{"compound": "PaMnAsO", "space_group": "P4/nmm", "method": "r²SCAN", "conventional cell volume (Z = 2) [Å³]": 128.8}
{"compound": "cubic KSb2", "space_group": "Fd-3m, cubic", "method": "optB88-vdW", "volume of the conventional unit cell (Z = 8) [Å³]": 812.1}
{"compound": "monoclinic Cs4Li3MgSbTe3", "space_group": "C2/m, monoclinic", "method": "r2SCAN+rVV10", "volume of the conventional unit cell [Å³]": 1685, "number of formula units Z": 4}
{"compound": "TaPt5", "space_group": "C2/m", "method": "r²SCAN", "unit cell volume [Å³]": 186.2, "number of formula units Z": 2}
{"compound": "monoclinic Ag2O5Pr2", "space_group": "C2/m, monoclinic", "method": "SevenNet-0 (machine-learned potential)", "conventional cell volume (Z = 2) [Å³]": 277.4, "volume per atom [Å³]": 15.41}
{"compound": "ZrTe2", "space_group": "C2/m", "method": "GGA-PBEsol", "cell volume [Å³]": 171.2, "number of atoms in the cell": 6, "volume per atom [Å³]": 28.53}
{"compound": "monoclinic Nb3NiO8", "space_group": "Cm, monoclinic", "method": "SevenNet-0 (machine-learned potential)", "unit cell volume (24 atoms) [Å³]": 331.1}
{"compound": "HfTe5", "space_group": "Cmcm", "method": "SevenNet-0+D3(BJ) (machine-learned potential)", "cell volume [Å³]": 755.4, "number of formula units Z": 4}
{"compound": "CaMgYWO6", "space_group": "Cm", "method": "GGA-PBEsol", "unit cell volume (Z = 2) [Å³]": 247.2}
{"compound": "TmFe2B2", "space_group": "I4/mmm", "method": "r²SCAN", "cell volume (Z = 2) [Å³]": 112.0, "volume per atom [Å³]": 11.20}
{"compound": "tetragonal Hf2N2O", "space_group": "I4/mmm, tetragonal", "method": "GGA-PBEsol", "remark": "doubtful", "volume of the unit cell (10 atoms) [Å³]": 170.1}
{"compound": "tetragonal CdCsNaS2", "space_group": "I-4m2, tetragonal", "method": "mBEEF", "volume of the unit cell (10 atoms) [Å³]": 290.2, "volume per atom [Å³]": 29.02}
{"compound": "monoclinic CuNi3Pt2", "space_group": "P2/m, monoclinic", "method": "EAM (force field)", "unit-cell volume (6 atoms) [Å³]": 71.62}
{"compound": "TiNb3Ru8Al4", "space_group": "R-3m", "method": "MS2", "volume of the unit cell (hexagonal axes) [Å³]": 688.9, "number of formula units Z": 3, "volume per atom [Å³]": 14.35}
{"compound": "triclinic ClI2", "space_group": "P1, triclinic", "method": "PBEsol+D3(BJ)", "conventional cell volume (6 atoms) [Å³]": 202.1, "volume per atom [Å³]": 33.69}
{"compound": "tetragonal AuGeSc", "space_group": "P4222, tetragonal", "method": "GGA-PBE", "unit cell volume [Å³]": 264.3, "number of atoms in the cell": 12}